Computed values

Calculations on tetragonal CdNaCsTe2 in I-4m2 with PET-OMAD-S (machine-learned potential) yield a bulk elastic modulus of 17 GPa. With PBEsol+U, we obtain for rhombohedral WGd6O12 in R-3 a static k value of 23.5. Calculations on triclinic CdZnGe2P3As in P1 with MACE-MPA-0 (machine-learned potential) yield a minimum optical phonon frequency ω_min at the Γ point (imaginary modes negative) of 63.25 cm-1. Calculations on rhombohedral W2GaCuO6 in R3 ((0001)-plane biaxial strain: -0.8%) with PBEsol+DMFT yield a calculated band gap of 0.00 eV. With r2SCAN+rVV10, we obtain for Ru3AlSb4 in P4/nmm (remark: the magnetic order is undecided) a net magnetization of 0.00 μB/atom. Calculations on Pm-3m cesium bromide (100) grown on I-4 Cu2ZnGeTe4 (001) with r2SCAN+rVV10 yield an interface separation energy of 0.24 J/m^2, a shortest film–substrate distance of 3.93 Å and an interface dipole barrier of -1.53 eV. With r2SCAN, we obtain for a tantalum disilicide contact on zinc oxide (000-1) an interfacial energy σ of -0.02 J/m^2. Calculations on Ni3Si in Pm-3m with revTPSS yield a stiffness matrix element C33 of 365 GPa, a stiffness matrix element C44 of 160 GPa and a stiffness matrix element C66 of 160 GPa. With r2SCAN, we obtain for monoclinic NbRhBaO6 in C2 a Rh-site V_zz of 10.3 ×10²¹ V/m², a Rh-site field-gradient asymmetry parameter of 0.15, a Nb-site V_zz of 8.07 ×10²¹ V/m², a Nb-site field-gradient asymmetry parameter of 0.40, a Nb quadrupolar coupling constant C_Q (absolute value) of 62.4 MHz and a highest Nb NQR frequency of 10.3 MHz. Calculations on rhombohedral La8Sb3Te4Se in R-3m with r2SCAN+rVV10 yield a real permittivity ε′ at 633 nm of 6.4 and an imaginary part of the dielectric constant at a wavelength of 633 nm of 4.2. With r2SCAN shifted to the HSE06 gap, we obtain for triclinic Al2CaSiO6 in P1 an index of refraction at 589 nm for light polarized 23° from the c-axis of 1.69, a refractive index for 589 nm light polarised at an angle of 3° to the b-axis of 1.70 and a refractive index at 589 nm in a direction 39° from the a axis of 1.72. With r2SCAN, we obtain for tetragonal Co2CeGe2 in I4/mmm a bare plasma frequency ω_pl of 3.60 eV, a square root of the mean-square Fermi velocity of 3.26 ×10⁵ m/s, a ρλ of 15.4 ×10⁻¹⁶ Ω m², a smallest principal plasma frequency of 3.41 eV, a maximum plasma energy ħω_p of 3.95 eV and a ρ × λ (best axis) of 14.3 ×10⁻¹⁶ Ω m².